Simulation summary

SrS6 in C2/c; DFT (PBEsol); cell volume (Z = 4) 691.0 Å³
Sr2CaAl7 in P-4m2; r2SCAN meta-GGA; conventional cell volume (10 atoms) 245.9 Å³
TaCoRh in C2/m; HSE06 hybrid DFT; conventional cell volume (12 atoms) 163.5 Å³
RhCo3Ni2Ga6 in I4/mmm; r2SCAN meta-GGA; unit-cell volume (Z = 2) 293.2 Å³; volume per atom 12.22 Å³
Si6O in P-31c; DFT (PBE); unit cell volume 186.7 Å³; number of atoms in the cell 14
BeSe in P-3m1; r2SCAN+rVV10; unit cell volume (4 atoms) 74.02 Å³
CrMoO4 in Cm; r2SCAN+U; volume of the conventional unit cell (36 atoms) 381.2 Å³
Si6SnC2Ge3 in Fmm2; HSE12s; unit-cell volume (48 atoms) 885.7 Å³; volume per atom 18.45 Å³
CeCoGa in C2/m; DFT (PBEsol); unit cell volume (12 atoms) 210.6 Å³
Ba2ZnGe in R3m; HSE06 hybrid DFT; unit-cell volume (hexagonal axes, 12 atoms) 465.0 Å³; volume per atom 38.75 Å³
In3P2As in P3m1; GFN1-xTB (tight binding); volume of the unit cell 162.2 Å³; number of atoms in the cell 6; volume per atom 27.03 Å³
NbV3Co4Si4 in Pm; DFT (PBEsol); cell volume V 144.4 Å³; number of atoms in the cell 12
Y2ReTc3 in P63/mmc; r2SCAN meta-GGA; volume of the unit cell (Z = 2) 220.6 Å³
Y2Bi in I4/mmm; r2SCAN meta-GGA; cell volume V (Z = 4) 357.5 Å³
CaLaAg2 in Fm-3m; r2SCAN meta-GGA; unit cell volume 421.4 Å³; number of formula units Z 4
Ca3Ru2O7 in I4/mmm; MACE-MPA-0 (machine-learned potential); cell volume 302.4 Å³; number of formula units Z 2; volume per atom 12.60 Å³
Rh2CuSb in I4/mmm; r2SCAN+rVV10; conventional cell volume (8 atoms) 115.9 Å³
CdIrAl2 in Cmcm; DFT (PBEsol); unit-cell volume 272.5 Å³; number of atoms in the cell 16; volume per atom 17.03 Å³
Ti4V2In5 in P2/m; r2SCAN meta-GGA; unit-cell volume (11 atoms) 207.4 Å³
CuInTeS in I2_12_12_1; HSE06+D3; unit cell volume (Z = 4) 393.1 Å³
MgCdHg3Se5 in Imm2; DFT-LDA; cell volume V 550.1 Å³; number of formula units Z 2
Mg2ZnO3 in C2/m; MACE-MPA-0 (machine-learned potential); cell volume V 235.7 Å³; number of formula units Z 4
Ti6MoSb2 in P-62m; DFT (PBEsol); volume of the conventional unit cell (Z = 1) 159.1 Å³
Al3AsTe2 in C2/m; HISS; volume of the conventional unit cell 265.2 Å³; number of atoms in the cell 12